At the PET-MAD-S 1.6 (machine-learned potential) level, Br5Fr4Rb (Immm) (remark: doubtful: it relaxed to a cell whose proportions differ from the given one's by over 8%) shows a unit cell volume (Z = 2) of 984.6 Å³ and a volume per atom of 49.23 Å³. According to r2SCAN, LuPo (Fm-3m) has a unit cell volume of 239.3 Å³ and a number of formula units Z of 4. According to LDA, Co3Te4V (P-43m) has a unit cell volume (Z = 1) of 164.4 Å³. According to r2SCAN, Br2Cl4K2Mn (I4/mmm) has a unit cell volume (18 atoms) of 487.4 Å³. According to r²SCAN+rVV10, CsFeF3 (C2/m) has a unit cell volume (Z = 8) of 644.8 Å³. According to PBEsol, AsIr2Li (Fm-3m) has a unit cell volume of 205.4 Å³ and a number of formula units Z of 4. At the PBE level, CaHfTe3 (Pnma) shows a unit cell volume of 621.8 Å³, a number of formula units Z of 4 and a volume per atom of 31.09 Å³. According to HSE06, AlCo2Sc (Fm-3m) (remark: doubtful: the run may have ended in a false, metastable or unconverged electronic or spin state) has a unit cell volume of 206.0 Å³ and a number of formula units Z of 4.